According to r²SCAN, rhombohedral CaSrNF in R3m has an energy above hull of 21 meV/atom, a cohesive energy of 4.53 eV/atom and a density of 3.91 g/cm³. According to WC, tetragonal Co4Nb2Ta2Si3Ge in I-42m (remark: doubtful: it includes the strain energy of another functional's geometry) has an energy of mixing from TaNbCo2Si2 and TaNbCo2Ge2 in the P-4m2 structure of -0.943 meV/atom.